Computed values

HSE06 hybrid DFT gives Ba₄Nb₁₄O₂₃ (Cmmm, No. 65) a theoretical band gap E_g of 0.0 eV.
r2SCAN meta-GGA predicts that Sr3Ag4Au2 (C2/m) has a 450 nm reflectance of 56 %, a 550 nm reflectance of 60 %, a 633 nm reflectance of 55 % and a 650 nm reflectance of 54 %.